{"compound": "monoclinic ScVMo₄", "space_group": "C2/m", "method": "DFT (r2SCAN)", "volume of the unit cell (Z = 2) [Å³]": 191.7}
{"compound": "monoclinic CoCu₂Al", "space_group": "P2/m", "method": "DFT (PBE)", "volume of the unit cell (Z = 1) [Å³]": 48.17}